DFT results

According to HSE06 hybrid DFT, AlSbO4 (space group #13) has a total spin moment per formula unit of 0.00 μB. At the r2SCAN meta-GGA level, Zr6BiSb (space group #200) shows a net magnetisation per formula unit of 0.00 μ_B. At the WC level, Heusler VMn2Al (space group Fm-3m) (remark: doubtful) shows a total magnetic moment of 1.97 μB per formula unit. At the r2SCAN meta-GGA level, Fe7InN2 (space group #225) shows a magnetic moment of 17.60 μB per formula unit.